Formula & Space group & System & Method & Remark & Result & measured \\
\hline
alpha-beryllium sulfate & - & biaxially strained by -1.2% in the (001) plane & DFT (LDA) & - & hole mass (harmonic mean over directions) 3.579 m_e; energy relative to the unstrained cell 0.837 meV/atom; mean in-plane stress, positive in tension -0.536 GPa & - \\
HgZnS2 & P3m1 & - & PW91 & - & hole mass (harmonic mean over directions) 0.195 m_e & - \\
TiSi2C3 & I-4m2 & - & DFT-PBEsol & - & hole mass (harmonic mean over directions) 0.713 m_e; shear modulus (Hill average) 81.79 GPa; Young's modulus (Hill average) 215.9 GPa; elastic constant C11 407.1 GPa; elastic constant C12 49.04 GPa & - \\
HfSnO4 & P2_1/m, #11 & same cell size and shape as HfTiO4 & DFT-PBEsol & doubtful & hole mass (harmonic mean over directions) 1.847 m_e & - \\
Ba2MgCl4I2 & I4/mmm & - & DFT-PBEsol & - & hole mass (harmonic mean over directions) 1.269 m_e & - \\
2H-tin disulfide & P-3m1, #164 & - & PBEsol+D3(BJ) & - & hole mass (harmonic mean over directions) 0.440 m_e & - \\
ScYN2 & R3m & - & MS2 & doubtful & hole mass (harmonic mean over directions) 1.631 m_e & - \\
NaCl-type strontium selenide & - & +1.5% strain along [001], no Poisson relaxation & MS2 & - & hole mass (harmonic mean over directions) 0.490 m_e; energy relative to the unstrained cell 1.694 meV/atom; uniaxial stress, positive in tension 1.436 GPa & - \\
Ruddlesden-Popper strontium orthotitanate & - & - & DFT-PBE & - & hole mass (harmonic mean over directions) 1.498 m_e & - \\
zinc-blende BP & F-43m & -0.75% biaxial strain in the (110) plane & DFT-PBE & - & hole mass (harmonic mean over directions) 0.282 m_e; energy relative to the unstrained cell 2.063 meV/atom; mean in-plane stress, positive in tension -3.298 GPa & - \\
SnCdO2 & Cm, #8 & same cell size and shape as SnZnO2 & PBE+D3(BJ) & - & hole mass (harmonic mean over directions) 0.359 m_e & - \\
WSSe & P-3m1 & +2% uniaxial strain along [11-20] & DFT (LDA) & - & hole mass (harmonic mean over directions) 0.715 m_e & - \\
K2Sn2PSb & P3m1, #156 & - & rev-vdW-DF2 & - & hole mass (harmonic mean over directions) 0.266 m_e; shear modulus (Hill average) 15.40 GPa; Young's modulus (Hill average) 38.25 GPa; elastic constant C11 49.25 GPa; elastic constant C12 15.40 GPa & - \\
Ba2TiPbO6 & P4/mmm & - & SCAN & - & hole mass (harmonic mean over directions) 1.323 m_e & - \\
ordered AlAs0.5Sb0.5 & P-4m2, #115 & biaxially strained by -0.75% in the (001) plane & DFT-r2SCAN & - & hole mass (harmonic mean over directions) 0.223 m_e; energy relative to the unstrained cell 0.972 meV/atom; mean in-plane stress, positive in tension -0.784 GPa & - \\
KLaS2 & R-3m & - & DFT-PBEsol & - & hole mass (harmonic mean over directions) 0.760 m_e; shear modulus (Hill average) 23.93 GPa; Young's modulus (Hill average) 59.96 GPa; elastic constant C11 84.68 GPa; elastic constant C12 26.12 GPa & - \\
AlB7N8 & Cm & - & mBJ & doubtful & hole mass (harmonic mean over directions) 1.143 m_e & - \\
hexagonal lithium antimonide & - & - & DFT-PBE & - & hole mass (harmonic mean over directions) 0.432 m_e & - \\
natrite (sodium carbonate) & - & - & PBE+D3(BJ) & doubtful & hole mass (harmonic mean over directions) 3.121 m_e & - \\
CdHgZnTe3 & Imm2, #44 & - & GLLB-SC & - & hole mass (harmonic mean over directions) 0.109 m_e & - \\
GaAl2BN4 & I-42m, #121 & biaxially strained by +0.8% in the (100) plane & rVV10 & - & hole mass (harmonic mean over directions) 0.601 m_e & - \\
rock-salt SrS & Fm-3m & - & DFT (LDA) & - & hole mass (harmonic mean over directions) 0.477 m_e & - \\
Pb3SO6 & - & sheet & DFT-PBEsol & - & hole mass (harmonic mean over directions) 1.215 m_e & - \\
rock-salt silver chloride & Fm-3m, #225 & biaxially strained by +1% in the (001) plane, cell otherwise fixed & PBEsol+D3(BJ) & - & hole mass (harmonic mean over directions) 0.646 m_e; energy relative to the unstrained cell 1.680 meV/atom; mean in-plane stress, positive in tension 1.305 GPa & - \\
Ge2SiN4 & Cc & -1% biaxial strain in the (001) plane & PBE+D3(BJ) & doubtful & hole mass (harmonic mean over directions) 1.387 m_e & - \\
ordered Ge0.25Si0.75O2 & C2, #5 & biaxially strained by +0.8% in the (001) plane & WC & - & hole mass (harmonic mean over directions) 2.316 m_e & - \\
Hf2Zr3O10 & I4/mmm & - & DFT-r2SCAN & - & hole mass (harmonic mean over directions) 0.738 m_e & - \\
zinc-blende cadmium telluride & - & external pressure of 1 GPa & DFT-PBEsol & - & hole mass (harmonic mean over directions) 0.143 m_e & CdTe (zincblende, F-43m) at ambient pressure: hole mass 0.66 m_e \\
CdPbS2 & P-4m2, #115 & - & DFT-PBEsol & - & hole mass (harmonic mean over directions) 0.778 m_e & - \\
In2AlN3 & P-3m1, #164 & +1.2% [0001] uniaxial strain & revPBE & doubtful & hole mass (harmonic mean over directions) 0.685 m_e & - \\
Sr2ZnP2 & I4/mmm, #139 & - & rev-vdW-DF2 & - & hole mass (harmonic mean over directions) 0.393 m_e; elastic constant C11 81.43 GPa; elastic constant C12 27.36 GPa; elastic constant C13 7.67 GPa; elastic constant C33 94.24 GPa & - \\
LaLuAl2O6 & Imm2 & - & DFT-PBE & doubtful & hole mass (harmonic mean over directions) 1.020 m_e & - \\